compound	space group	theory	result
NaZnHTe	P21/m	r2SCAN+rVV10	cell volume V 361.6 Å³; number of atoms in the cell 16; volume per atom 22.60 Å³
cubic Hf3N4	I-43d	PBEsol, at 300 K with vibrations, on the crystal relaxed again in that	volume of the unit cell 297.6 Å³; number of formula units Z 4
rhombohedral Cs33Ti9O34	R3	r2SCAN+U	unit cell volume (hexagonal axes) 6291 Å³; number of formula units Z 3
rhombohedral Pr2TeS	R3m	r2SCAN+rVV10	unit-cell volume (hexagonal axes) 339.0 Å³; number of formula units Z 3
rhombohedral IrAuCd4Al2	R3m	SevenNet-l3i5 (machine-learned potential)	cell volume V (hexagonal axes) 491.1 Å³; number of formula units Z 3
monoclinic IrNiCu4Ag	Cm	PBEsol	volume of the conventional unit cell (14 atoms) 174.0 Å³
Al2PBi	P3m1	r2SCAN	cell volume V 311.5 Å³; number of atoms in the cell 12; volume per atom 25.96 Å³
orthorhombic Ta3Al5	Pmmm	PET-OMAD-S (machine-learned potential)	conventional cell volume 127.7 Å³; number of formula units Z 1; volume per atom 15.96 Å³
orthorhombic Fe2Co	Fmmm	EAM (force field)	conventional cell volume 137.7 Å³; number of atoms in the cell 12
Sr3Y2Pt4	C2/m	r2SCAN	unit-cell volume 495.7 Å³; number of atoms in the cell 18
Sb2CrO2S3	I4/mmm	r2SCAN	unit-cell volume 256.5 Å³; number of formula units Z 2
SrRu3O9	P21/m	r2SCAN	unit cell volume (Z = 2) 316.9 Å³
RbBe2F5	R3	r2SCAN+rVV10	unit cell volume (hexagonal axes) 339.6 Å³; number of formula units Z 3; volume per atom 14.15 Å³
Na3AlGeSe	Ima2	SevenNet-0+D3(BJ) (machine-learned potential)	unit cell volume (Z = 4) 581.3 Å³
monoclinic Fe3Co2NbO8	C2	PBE+U	unit-cell volume 326.5 Å³; number of formula units Z 2
rhombohedral HgCd2O3	R-3m	r2SCAN	cell volume V (hexagonal axes, 18 atoms) 271.6 Å³
W2CoPd4Cu	P4/mmm	PBEsol	volume of the conventional unit cell (8 atoms) 110.8 Å³; volume per atom 13.85 Å³
orthorhombic SnBrF	Pnma	r2SCAN	unit cell volume 307.4 Å³; number of atoms in the cell 12; volume per atom 25.62 Å³
WMoGe4	Cmmm	r2SCAN	cell volume 180.6 Å³; number of formula units Z 2
rhombohedral SnMgSe2	R-3m	PET-OMat-S (machine-learned potential)	conventional cell volume (hexagonal axes, Z = 3) 295.1 Å³
trigonal Zr2N2Te	P-3m1	r2SCAN	unit-cell volume (5 atoms) 84.00 Å³
cubic Li2AgSb	F-43m	r2SCAN+rVV10	volume of the unit cell (Z = 4) 285.3 Å³; volume per atom 17.83 Å³
CsBeSb	P-6m2	AM05	cell volume V (Z = 1) 94.72 Å³; volume per atom 31.57 Å³
HfNbAg2Ge4	Imma	PBEsol	unit cell volume (Z = 4) 537.9 Å³